{"compound": "AcNiOsO6", "space_group": "P312", "method": "r²SCAN+U", "volume per atom [Å³/atom]": 14}
{"compound": "cubic CoNiCuAl", "space_group": "F-43m", "system": "(110)-oriented surface, 7.9 Å thick film", "method": "SCAN+rVV10", "magnetic moment per atom [μ_B/atom]": 0.4}
{"compound": "tetragonal NiGa2", "space_group": "I4/mmm", "method": "r2SCAN", "rms Fermi velocity √⟨v_F²⟩ [×10⁶ m/s]": 0.86, "logarithmic average phonon frequency ω_log [meV]": 15, "coupling-weighted RMS phonon energy [meV]": 18, "λ⟨ω²⟩ [meV²]": 120, "phonon energy at which the cumulative electron-phonon coupling λ(ω) reaches half its total [meV]": 15, "highest phonon energy ħω_max [meV]": 39}
{"compound": "amorphous Hf2Si2O5N2", "system": "C on O's site, mean over sites, Fermi level at the valence band's top, against graphite and O2 molecules", "method": "r2SCAN", "remark": "the same calculation in HSE06 failed its lab check in oxides; a learned potential made the glass", "formation energy for q = +2 [eV]": 5.46, "formation energy for q = +1 [eV]": 6.65, "formation energy for q = 0 [eV]": 8.11, "formation energy for q = -1 [eV]": 9.45, "formation energy for q = -2 [eV]": 11.36}
{"compound": "rhombohedral Ba2CoGa", "space_group": "R3m", "system": "with the lattice vectors of Ba2PtGa", "method": "r²SCAN+rVV10", "remark": "doubtful", "Fermi-surface average of vF [10⁵ m/s]": 1.835}
{"compound": "triclinic C5H4N2O3Te2", "space_group": "P-1", "method": "vdW-DF-cx", "calculated band-gap energy [eV]": 2.0}
{"compound": "Cu3Ag", "space_group": "Pmma", "method": "r2SCAN", "highest phonon energy ħω_max [meV]": 30}
{"compound": "Y2Co6Al3B", "space_group": "P-6m2", "method": "HSE06", "DOS near EF (about ±0.4 eV) [states/eV per atom]": 0.299}
{"compound": "antiperovskite Mn3AgN", "method": "r2SCAN", "elastic stiffness constant C11 [GPa]": 252, "elastic stiffness constant C12 [GPa]": 73.6, "elastic stiffness constant C44 [GPa]": 88.8}
{"compound": "trigonal AgV2AsO8", "space_group": "P-3m1", "method": "r2SCAN", "bandgap pressure coefficient αP [meV/GPa]": -66.2, "calculated bandgap volume deformation potential αV [eV]": 4.10, "calculated direct-gap volume deformation potential aV [eV]": 3.91, "bulk modulus −V(∂P/∂V) [GPa]": 61.9}
{"compound": "monoclinic Rb2TbScTe4", "space_group": "P2/m", "system": "Rb-on-Tb antisite defect (Rb(Tb)), at the defect's most favorable μ limit", "method": "r²SCAN+rVV10 with HSE06 band edges", "remark": "further charges may be stable", "formation energy at the VBM for charge state -1 [eV]": 2.59, "formation energy at the VBM for charge state -2 [eV]": 2.90}
{"compound": "tetragonal Y3Ru2Hg", "space_group": "P4/mmm", "method": "r2SCAN", "shear modulus [GPa]": 38, "Young's modulus (Y) [GPa]": 100}
{"compound": "tetragonal InPuSnCl6", "space_group": "P42nm", "method": "r²SCAN+U", "average Bader volume of In [Å^3]": 31.1, "average Bader volume of Pu [Å^3]": 21.0, "average Bader volume of Sn [Å^3]": 23.1, "average Bader volume of Cl [Å^3]": 35.4}
{"compound": "monoclinic KTeOF3", "space_group": "P21", "method": "r2SCAN", "calculated band-gap energy [eV]": 4.9}
{"compound": "tetragonal MnPd5S", "space_group": "P4/mmm", "method": "Boltzmann equation in the hybrid HSE06", "remark": "without scattering by electrons or spins, k-mesh untested; metallic, and in good metals electrons carry most of the heat; the lattice part leaves out scattering by electrons, so may be too high", "max-to-min anisotropy ratio of the phonon thermal conductivity at room temperature from HSE06 BTE calculations": 2.68, "lowest principal lattice thermal conductivity (LTC) at room temperature from an HSE06 phonon BTE calculation [W/m-K]": 1.71, "orientation-averaged phonon thermal conductivity at room temperature calculated with the HSE06 hybrid functional [W/m-K]": 3.64}
{"compound": "LaYRu4P4", "space_group": "P4/mmm", "method": "r2SCAN", "calculated band-gap energy [eV]": 0.0}